{"formula": "MgCd4Se5", "sg": "I-4", "xc": "HSEsol", "total spin moment [μB/formula unit]": 0.00}
{"formula": "Ga₂Ge₂S₇", "sg": "Imm2, orthorhombic", "xc": "r²SCAN+rVV10", "magnetic moment [μB per formula unit]": 0.00}
{"formula": "CdO₈Ti₂Zn₃", "sg": "C2, monoclinic", "xc": "DFT (r2SCAN)", "total spin moment [μB/formula unit]": 0.00}
{"formula": "Sr3Sn2Se5", "sg": "P-1", "xc": "r²SCAN+rVV10", "net moment [μB/formula unit]": 0.00}